{"compound": "PX-phase PbTiO₃", "system": "conduction electrons", "method": "r²SCAN+SOC", "Seebeck coefficient at 300 K and a carrier concentration of 1e+18 cm⁻³ [μV/K]": -528, "Seebeck coefficient at 300 K and a carrier concentration of 1e+19 cm⁻³ [μV/K]": -332, "Seebeck coefficient at 300 K and a carrier concentration of 1e+20 cm⁻³ [μV/K]": -151, "Seebeck coefficient at 300 K and a carrier concentration of 1e+21 cm⁻³ [μV/K]": -30}
{"compound": "Cu2ZnSiSe2S2", "space_group": "Fmm2", "system": "holes", "method": "r²SCAN+SOC", "Seebeck coefficient at 300 K and a carrier concentration of 1e+18 cm⁻³ [μV/K]": 538, "Seebeck coefficient at 300 K and a carrier concentration of 1e+19 cm⁻³ [μV/K]": 344, "Seebeck coefficient at 300 K and a carrier concentration of 1e+20 cm⁻³ [μV/K]": 182, "Seebeck coefficient at 300 K and a carrier concentration of 1e+21 cm⁻³ [μV/K]": 89}
{"compound": "ZnMoTeO₆", "space_group": "P2₁2₁2", "system": "conduction electrons", "method": "r²SCAN+SOC", "Seebeck coefficient at 300 K and a carrier concentration of 1e+18 cm⁻³ [μV/K]": -645, "Seebeck coefficient at 300 K and a carrier concentration of 1e+19 cm⁻³ [μV/K]": -447, "Seebeck coefficient at 300 K and a carrier concentration of 1e+20 cm⁻³ [μV/K]": -256, "Seebeck coefficient at 300 K and a carrier concentration of 1e+21 cm⁻³ [μV/K]": -97}
{"compound": "CuPt-ordered Ga₀.₅Al₀.₅As", "system": "conduction electrons", "method": "HSE06+SOC", "Seebeck coefficient at 300 K and a carrier concentration of 1e+18 cm⁻³ [μV/K]": -208, "Seebeck coefficient at 300 K and a carrier concentration of 1e+19 cm⁻³ [μV/K]": -75, "Seebeck coefficient at 300 K and a carrier concentration of 1e+20 cm⁻³ [μV/K]": -83}